Mg2YCo2 (I4/mmm); HISS (remark: doubtful: it relaxed to a cell whose proportions differ from the given one's by over 8%); conventional cell volume (Z = 2): 205.4 Å³
NOClF4 (Cm); r²SCAN+D4; conventional cell volume (Z = 2): 206.9 Å³
Sr4ZrTi3O12 (Pmmm); r2SCAN; volume of the conventional unit cell: 251.4 Å³; number of formula units Z: 1; volume per atom: 12.57 Å³
SrAlO3 (Pm-3m); BEEF-vdW; unit-cell volume: 56.83 Å³; number of formula units Z: 1
PtHgSi2 (P-3m1); LDA; unit cell volume: 73.09 Å³; number of atoms in the cell: 4
LuIr2 (Fd-3m); PBE0; unit cell volume (Z = 8): 415.0 Å³
bcc Cs; optB88-vdW; volume of the unit cell (2 atoms): 159.3 Å³
K2SnTe3 (Cmce); r²SCAN+rVV10; unit cell volume (48 atoms): 1719 Å³; volume per atom: 35.81 Å³
Si4Ge3C (P-43m); PET-OMat-S (machine-learned potential); volume of the unit cell (Z = 1): 147.5 Å³
VWO4 (P-1); r²SCAN+U; unit cell volume: 130.4 Å³; number of formula units Z: 2; volume per atom: 10.87 Å³
GaAl2N2As (P2_1); PBE; volume of the conventional unit cell: 169.9 Å³; number of formula units Z: 2; volume per atom: 14.15 Å³
AlGeBi (R-3m); r²SCAN+rVV10; volume of the conventional unit cell (hexagonal axes, 18 atoms): 493.6 Å³; volume per atom: 27.42 Å³
NiCo2CuSn2 (Immm); PET-OMat-S (machine-learned potential); cell volume: 175.7 Å³; number of atoms in the cell: 12
HoSeH (P-6m2); r2SCAN (remark: not the ground state); cell volume: 49.27 Å³; number of atoms in the cell: 3
Ni7Cu6Ge2 (Fd-3m); PBE; cell volume V (Z = 8): 1446 Å³
Ba8N2S (C2/m); r²SCAN+rVV10; volume of the unit cell: 1135 Å³; number of formula units Z: 2; volume per atom: 51.58 Å³
L12 AuCu3 (Pm-3m); PBEsol; cell volume: 51.22 Å³; number of atoms in the cell: 4
BaAl4Te7 (Pc); r²SCAN+rVV10; unit cell volume: 806.6 Å³; number of formula units Z: 2
SiGe (P6_3/mmc); r2SCAN; conventional cell volume: 71.09 Å³; number of formula units Z: 2
zinc blende GaSb; LDA; cell volume (Z = 4): 222.2 Å³
MgHgSi2Sb4 (I-4); PET-OMAD-S (machine-learned potential); unit cell volume: 476.0 Å³; number of formula units Z: 2
tetragonal MoSi2; PBEsol; cell volume (Z = 2): 79.62 Å³; volume per atom: 13.27 Å³
MgY3N (Pm-3m); r2SCAN; volume of the unit cell: 116.2 Å³; number of atoms in the cell: 5
NiPdSi (F-43m); PW91; conventional cell volume (Z = 4): 170.7 Å³